DFT results

## orthorhombic AuP (Imma)
r2SCAN results
P rms displacement ⟨u²⟩^(1/2) per Cartesian component at 0 K: 4.5 pm
P rms displacement ⟨u²⟩^(1/2) per Cartesian component at room temperature: 9.8 pm
Au rms displacement ⟨u²⟩^(1/2) per Cartesian component at 0 K: 3.9 pm
Au rms displacement ⟨u²⟩^(1/2) per Cartesian component at room temperature: 12.4 pm

## trigonal SrMg2(PO4)2 (P-3)
r2SCAN results
O rms displacement ⟨u²⟩^(1/2) per Cartesian component at 0 K: 6.4 pm
O rms displacement ⟨u²⟩^(1/2) per Cartesian component at room temperature: 12.0 pm
Mg rms displacement ⟨u²⟩^(1/2) per Cartesian component at 0 K: 5.2 pm
Mg rms displacement ⟨u²⟩^(1/2) per Cartesian component at room temperature: 9.5 pm
P rms displacement ⟨u²⟩^(1/2) per Cartesian component at 0 K: 4.3 pm
P rms displacement ⟨u²⟩^(1/2) per Cartesian component at room temperature: 8.7 pm

## rhombohedral Na2BeGeCl6 (R3)
r2SCAN results
Ge rms displacement ⟨u²⟩^(1/2) per Cartesian component at 0 K: 5.3 pm
Ge rms displacement ⟨u²⟩^(1/2) per Cartesian component at room temperature: 15.6 pm

## monoclinic Cu2GeS3 (Cc)
r2SCAN results
S rms displacement ⟨u²⟩^(1/2) per Cartesian component at 0 K: 5.0 pm
S rms displacement ⟨u²⟩^(1/2) per Cartesian component at room temperature: 9.1 pm
Cu rms displacement ⟨u²⟩^(1/2) per Cartesian component at 0 K: 5.2 pm
Cu rms displacement ⟨u²⟩^(1/2) per Cartesian component at room temperature: 11.9 pm
Ge rms displacement ⟨u²⟩^(1/2) per Cartesian component at 0 K: 4.1 pm
Ge rms displacement ⟨u²⟩^(1/2) per Cartesian component at room temperature: 8.6 pm

## rhombohedral LiNbO2 (R3m)
r2SCAN results
Li rms displacement ⟨u²⟩^(1/2) per Cartesian component at 0 K: 8.8 pm
Li rms displacement ⟨u²⟩^(1/2) per Cartesian component at room temperature: 11.7 pm
O rms displacement ⟨u²⟩^(1/2) per Cartesian component at 0 K: 5.0 pm
O rms displacement ⟨u²⟩^(1/2) per Cartesian component at room temperature: 6.6 pm
Nb rms displacement ⟨u²⟩^(1/2) per Cartesian component at 0 K: 2.8 pm
Nb rms displacement ⟨u²⟩^(1/2) per Cartesian component at room temperature: 4.8 pm